Computed values

[r2SCAN+rVV10] Sc2InS (P6_3/mmc, no. 194): cell volume V = 165.8 Å³, number of formula units Z = 2
[DFT (PBEsol)] In2GaP2Sb (I-4m2, no. 119): cell volume V (Z = 2) = 314.9 Å³
[r2SCAN meta-GGA] Cs6RbKAu4P4 (Cm, no. 8): unit-cell volume (32 atoms) = 1089 Å³
[DFT (PBE)] 2H-CuGaO2 (P6_3/mmc, no. 194): unit cell volume = 90.99 Å³, number of formula units Z = 2, volume per atom = 11.37 Å³
[r2SCAN meta-GGA] PbBiO2F (Pm, no. 6): unit cell volume = 91.50 Å³, number of formula units Z = 1, volume per atom = 18.30 Å³
[SevenNet-0 (machine-learned potential)] LaY3Al4O12 (Im-3m, no. 229): conventional cell volume (40 atoms) = 418.9 Å³, volume per atom = 10.47 Å³
[DFT (PBEsol)] Sc4S2TeSeH4 (C2/m): volume of the conventional unit cell (Z = 2) = 322.9 Å³
[r2SCAN+rVV10] SrZnSb2 (Pnma): unit-cell volume (16 atoms) = 441.6 Å³, volume per atom = 27.60 Å³
[r2SCAN meta-GGA] BaGaGeH (P3m1, no. 156): conventional cell volume (4 atoms) = 85.84 Å³
[rSCAN] zincblende MgSe: conventional cell volume (Z = 4) = 209.1 Å³
[HSE06 hybrid DFT] Ta3Co (Cmcm, no. 63) (remark: doubtful: a missing or small moment may come from starting with too little spin, or none): cell volume (Z = 4) = 257.1 Å³
[AM05] BaTaBiO6 (P312, no. 149): unit cell volume (Z = 1) = 153.2 Å³
[r2SCAN+rVV10] SnGe4Si (P4_2/n, no. 86): conventional cell volume = 293.9 Å³, number of atoms in the cell = 12, volume per atom = 24.49 Å³
[DFT (PBE)] CsLi3Pt6 (P-62m, no. 189): unit cell volume = 201.7 Å³, number of formula units Z = 1
[EAM (force field)] Co4Pt3Ni (Immm, no. 71): unit cell volume = 196.9 Å³, number of formula units Z = 2
[PET-OMat-S+D3(BJ) (machine-learned potential)] Bi2Te3 (P2_1/m, no. 11): unit cell volume = 347.5 Å³, number of atoms in the cell = 10, volume per atom = 34.75 Å³
[r2SCAN+rVV10] AlTiNS2 (P-3m1, no. 164): unit cell volume = 1226 Å³, number of atoms in the cell = 80, volume per atom = 15.32 Å³
[r2SCAN+rVV10] CuFeCl4 (P-42c, no. 112): cell volume V (Z = 2) = 279.7 Å³, volume per atom = 23.31 Å³
[r2SCAN meta-GGA] Mo5N6 (P6_3/mcm, no. 193): unit cell volume = 229.5 Å³, number of formula units Z = 2
[DFT (PBE)] CaMg2 (P6_3/mmc, no. 194): cell volume (12 atoms) = 339.2 Å³
[r2SCAN, at 300 K with vibrations] B2 TiCo (Pm-3m, no. 221): unit cell volume (2 atoms) = 26.90 Å³
[DFT-LDA] SMoO6 (P4212): unit cell volume (Z = 2) = 197.8 Å³, volume per atom = 12.36 Å³
[r2SCAN+rVV10] Ta3ReTe2 (P4mm, no. 99): volume of the unit cell = 124.5 Å³, number of atoms in the cell = 6, volume per atom = 20.75 Å³
[DFT-LDA] Ag2GeS3 (Cmc21): unit cell volume (24 atoms) = 501.4 Å³
[PET-OMat-S (machine-learned potential)] NiCo6Ge (P-6m2): cell volume = 88.88 Å³, number of atoms in the cell = 8, volume per atom = 11.11 Å³
[SevenNet-l3i5+D3(BJ) (machine-learned potential)] La2Hf2SiO9 (C2/m, no. 12): cell volume (Z = 4) = 761.3 Å³
[TPSS] KInTe2 (I-4m2, no. 119): unit-cell volume (Z = 2) = 300.2 Å³
[DFT (PBE)] SnGeSb4Te8 (C2/m): cell volume (28 atoms) = 870.7 Å³
[DFT (PBE)] GaInBN3 (P3m1, no. 156): cell volume V (6 atoms) = 66.95 Å³
[r2SCAN meta-GGA] Sr2Pd2Ge (Fdd2, no. 43): volume of the conventional unit cell = 956.8 Å³, number of formula units Z = 8
[MACE-MPA-0+D3(BJ) (machine-learned potential)] CaC2N2S2 (C2/c): volume of the unit cell = 482.6 Å³, number of atoms in the cell = 28
[r2SCAN+rVV10] LaYSe3 (Pmmn, no. 59): unit cell volume = 268.0 Å³, number of atoms in the cell = 10